First-principles data

Calculations on RuO2F (Pnna) with r2SCAN yield an electron occupation of the 4d subshell per ruthenium atom of 5.6, a centre of gravity of the occupied Ru 4d states with respect to the top of the valence band of -4.11 eV, an electron occupation of the 2p subshell per oxygen atom of 4.6, a centre of gravity of the occupied O 2p states with respect to the top of the valence band of -3.54 eV, an electron occupation of the 2p subshell per fluorine atom of 5.6 and a centre of gravity of the occupied F 2p states with respect to the top of the valence band of -4.65 eV.